formula	symmetry	method	CV,m at 50 K [J/(mol K)]	CV,m at 100 K [J/(mol K)]	CV,m at 200 K [J/(mol K)]	CV,m at 298 K [J/(mol K)]	CV,m at 600 K [J/(mol K)]	CV,m at 1000 K [J/(mol K)]
Sr10(PO4)6S	P-3	r2SCAN	168	385	607	730	910	976